DFT results

Compound; Symmetry; Functional; Result
O4TaY; #115; DFT (r2SCAN); "cell volume V 68.59 Å³; number of formula units Z 1; volume per atom 11.43 Å³"
B2 LaP; -; DFT (r2SCAN); "cell volume V 48.50 Å³; number of formula units Z 1"
GaInMgO4; #160; DFT (PBEsol); "cell volume V (hexagonal axes) 245.3 Å³; number of formula units Z 3; volume per atom 11.68 Å³"
Br6KSn2Tl; #146; DFT (PBEsol); cell volume V (hexagonal axes, Z = 3) 1084 Å³
LiInSb; P-3m1; PBEsol+D3(BJ); "cell volume V 155.2 Å³; number of formula units Z 2; volume per atom 25.86 Å³"
Co2F11Li7; #2; r2SCAN+rVV10; "cell volume V 187.6 Å³; number of formula units Z 1"
KBa2Zn3Si3; P-62m; DFT (PBE); "cell volume V 242.9 Å³; number of formula units Z 1"
AlAs2B5P4; #156; DFT (PBEsol); cell volume V (12 atoms) 161.7 Å³
Mg20Sb13; #12; r2SCAN+rVV10; "cell volume V 3791 Å³; number of formula units Z 4"
Ca15CoCu16O32; #12; r2SCAN+U; cell volume V (Z = 2) 1481 Å³
CeAg2Ge2; I4/mmm; DFT (r2SCAN); "cell volume V (Z = 2) 205.0 Å³; volume per atom 20.50 Å³"
AsCo4S4Sb3; #1; MS1; cell volume V (12 atoms) 192.4 Å³
AlO12Re3; #160; r2SCANh; "cell volume V (hexagonal axes) 816.5 Å³; number of formula units Z 3; volume per atom 17.01 Å³"
Sc4AsS3; Cmmm; DFT (r2SCAN); "cell volume V 294.4 Å³; number of formula units Z 2"
GaAl7N8; Cmmm; DFT (PBEsol); "cell volume V 269.5 Å³; number of atoms in the cell 32"
GeO8SiSn2; #65; r2SCAN+rVV10; "cell volume V 244.4 Å³; number of formula units Z 2"